| Formula | Symmetry | Method | Reflectance at 450 nm [%] | Reflectance at 550 nm [%] | Reflectance at 633 nm [%] | Reflectance at 650 nm [%] |
|---|---|---|---|---|---|---|
| monoclinic AuTa$_{2}$Se$_{6}$ | C2/m, no. 12 | r²SCAN+rVV10 | 38 | 37 | 36 | 35 |
| monoclinic Cr$_{2}$NiIr$_{2}$ | C2/m, no. 12 | r²SCAN | 66 | 68 | 68 | 68 |